DFT results

Calculations on KGaCl3 in P21/c with r2SCAN+rVV10 shifted to the HSE06 gap yield a direct-transition absorption onset at α = 1 × 10⁴ cm⁻¹ of 5.33 eV, a calculated absorption threshold measured from the band-gap energy of 0.07 eV, a direct-transition absorption onset at α = 10 × 10⁴ cm⁻¹ of 5.33 eV, a direct absorption coefficient at 589 nm of 0.00 per μm and an ideal solar cell efficiency η (thickness L = 0.5 μm, direct absorption) of 0.0 %. Calculations on ZrV4Mo in F-43m with DFT (r2SCAN) (remark: metallic, and in good metals electrons carry most of the heat) yield an electronic thermal conductivity at room temperature from the Wiedemann–Franz law (PBEsol) of 6.7 W/(m K), a B/G of 7.70, a longitudinal speed of sound of 5.49 km/s, a transverse speed of sound of 1.83 km/s, an average sound speed v_avg of 2.08 km/s, a Debye temp. of 250 K and a κ_ph,min of 0.83 W/(m K). Calculations on Al4CN2O in I-42m (pressure: 3 GPa) with DFT (r2SCAN) yield a cell parameter a of 4.364 Å, a c-axis length of 8.913 Å, a volumetric mass density of 3.208 g cm⁻³, an average nearest-neighbor distance ⟨d_NN⟩ of 1.896 Å, a shortest bond length from O to its first coordination sphere of 1.944 Å and a longest O–X distance (X = first-shell neighbor) of 1.944 Å. With WC, we obtain for HfPtNiZn in F-43m (+1% biaxial strain in the (111) plane) an electronic DOS in a window of about ±0.2 eV centered on the Fermi energy of 0.569 states/eV per atom and a ⟨v_F⟩ of 5.131 10⁵ m/s. Calculations on Au4AgIn in C2/m (+0.8% uniaxial strain along [001]) with PET-OMAD-S (machine-learned potential) yield a lowest zone-center optical phonon frequency (negative if imaginary) of 53.95 cm-1. Calculations on Rb2PaNp3O12 in P-1 with r2SCAN+U yield a ΔE_hull of 62 meV atom⁻¹ and a volumetric mass density of 6.12 g cm⁻³. Calculations on TiSi4TaC6 in P3m1 with DFT (PBEsol) yield a formation energy per atom of -0.08 eV atom⁻¹. With DFT (r2SCAN), we obtain for SrCaGa2N2 in P4mm (600 K) a cubic anharmonic force as a percentage of the harmonic force at classical thermal displacements of 26, a four-phonon scattering as a percentage of all scattering of heat-carrying phonons of 36 and a wave-like tunneling share of κ_L in percent of 16. With r2SCAN+U, we obtain for Ba2VF6 in P21/c a n(Ba 5p) per atom summed over filled states of 5.9, a DOS-weighted average of E − E_VBM over occupied Ba 5p states of -13.11 eV, a n(V 3d) per atom summed over filled states of 3.4, a DOS-weighted average of E − E_VBM over occupied V 3d states of -0.93 eV, a n(F 2p) per atom summed over filled states of 5.7 and a DOS-weighted average of E − E_VBM over occupied F 2p states of -5.77 eV. Calculations on Pb(001) deposited on TiO2-terminated SrTiO3(001) with r2SCAN+rVV10 yield a film–substrate separation of 2.68 Å. With r2SCAN + spin-orbit coupling, we obtain for positive charge carriers (holes) in post-aragonite strontium carbonate a thermopower at room temperature for a doping level of 1e+18 cm⁻³ of 625 uV/K, a thermopower at room temperature for a doping level of 1e+19 cm⁻³ of 427 uV/K, a thermopower at room temperature for a doping level of 1e+20 cm⁻³ of 236 uV/K and a thermopower at room temperature for a doping level of 1e+21 cm⁻³ of 89 uV/K. Calculations on chromium diarsenide in C2/m (ε_[001] = +1.5%, uniaxial) with DFT (PBEsol) yield a lowest zone-center optical phonon frequency (negative if imaginary) of 133.5 cm-1. With r2SCAN+rVV10, we obtain for InGaSe3 in Cc an atomic volume of 26.8 Å^3/atom. Calculations on SmMgSi in P-62m with DFT (r2SCAN) (remark: 4f levels left out) yield a calculated band-gap energy of 0.00 eV. Calculations on C14H16Cl2N2O6 in P-1 ((100) plane strained biaxially by -1.2%) with r2SCAN+D3(BJ) (remark: doubtful) yield a hole effective mass m_h* harmonically averaged over directions of 4.706 m_e. With PET-OMat-S (machine-learned potential), we obtain for Cd2GeSiP4 in I-4 (pressure: 3 GPa) a lowest zone-center optical phonon frequency (negative if imaginary) of 61.34 cm-1.